Formula & Symmetry & Case & Theory & Result \\
\hline
NiGa2 & P-3m1 & on the lattice of NiAl2 & r2SCAN meta-GGA & DOS within ~0.2 eV of E_F 0.380 states/eV per atom \\
tetragonal CuInPt₂ & P4/mmm & - & LDA (VWN) & DOS within ~0.2 eV of E_F 0.268 states/eV per atom; average Fermi velocity 6.139 10⁵ m/s \\